Simulation summary

1. Co7Cu (Fm-3m, No. 225): PBEsol+SOC (remark: another spin order may be lower) total magnetic moment 11.33 μB per formula unit
2. MnFeTe2 (P-3m1, No. 164): GGA-PBE (remark: another spin order may be lower) total magnetic moment 4.98 μB per formula unit
3. Sr3In2O6 (I4/mmm, No. 139): r²SCAN total magnetic moment 0.00 μB per formula unit
4. CuGeSi3As3 (Cm): r²SCAN total magnetic moment 0.00 μB per formula unit
5. Mg2HgCdSe4 (I-4, No. 82): r2SCAN+rVV10 total magnetic moment 0.00 μB per formula unit
6. Be2NbSi2N5 (P3m1, No. 156): r²SCAN total magnetic moment 0.00 μB per formula unit
7. KRb2MoSe4 (I-42m, No. 121): HSEsol (remark: another spin order may be lower) total magnetic moment 1.00 μB per formula unit
8. Tl2AgSbTe4 (I-42m, No. 121): r2SCAN+rVV10 total magnetic moment 0.00 μB per formula unit
9. Li6FeCl8 (I4/mmm, No. 139): r2SCAN+U total magnetic moment 0.00 μB per formula unit
10. POCl3 (Pnma, No. 62): r2SCAN+D4 total magnetic moment 0.00 μB per formula unit
11. Ba2GdInSe5 (Cmc21, No. 36): HSE06+D3 (remark: in its own antiferromagnetic order) total magnetic moment 0.00 μB per formula unit
12. Na2GeReO6 (P21/c, No. 14): r²SCAN total magnetic moment 1.0 μB per formula unit
13. Ba2Rh3Pb (R-3m, No. 166): r²SCAN total magnetic moment 0.00 μB per formula unit
14. RbNa2PuF6 (R3, No. 146): r²SCAN total magnetic moment 5.0 μB per formula unit
15. Zn3Al2Se6 (R3): r2SCAN+rVV10 total magnetic moment 0.00 μB per formula unit
16. Zn16Zr15TiN32 (P3m1, No. 156): r²SCAN total magnetic moment 0.00 μB per formula unit
17. MoO(PO4) (Cc): r2SCAN+U total magnetic moment 0.00 μB per formula unit
18. Na2ReF6 (P-3m1, No. 164): LDA (remark: another spin order may be lower) total magnetic moment 3.00 μB per formula unit
19. NiIrAsSe3 (Pc, No. 7): r²SCAN total magnetic moment 0.00 μB per formula unit
20. antimony sulfochloride (SbSCl) (C2/m, No. 12): r2SCAN+D4 total magnetic moment 0.00 μB per formula unit
21. cobalt rhodite (CoRh2O4) (Fd-3m, No. 227): r2SCAN+U total magnetic moment 0.00 μB per formula unit
22. silver chromium disulfide (AgCrS2) (Fd-3m, No. 227): r2SCAN+rVV10 total magnetic moment 3.0 μB per formula unit
23. AlP3O9 (R-3): r2SCAN+rVV10 total magnetic moment 0.00 μB per formula unit
24. TcClF3 (Cmm2, No. 35): r2SCAN+rVV10 total magnetic moment 0.00 μB per formula unit
25. Ca2Hf2N3 (R-3m): optB86b-vdW total magnetic moment 0.00 μB per formula unit
26. Mg3Si2O5(OH)4 (P31m, No. 157): r2SCAN+rVV10 total magnetic moment 0.00 μB per formula unit
27. tetrataenite (NiFe): GGA-PBE total magnetic moment 3.36 μB per formula unit
28. Cs2SrPu2O7 (I4/mmm): r²SCAN total magnetic moment 0.00 μB per formula unit
29. AlMoO(PO4)2 (I4cm, No. 108): r2SCAN+U total magnetic moment 0.00 μB per formula unit
30. CsWF6 (P-1, No. 2): r2SCAN+U (remark: the magnetic order is undecided) total magnetic moment 1.00 μB per formula unit
31. GeSi3 (P-4m2, No. 115): r²SCAN total magnetic moment 0.00 μB per formula unit
32. Rb5GeO3(NH)(NH2) (P-1, No. 2): B3LYP total magnetic moment 0.00 μB per formula unit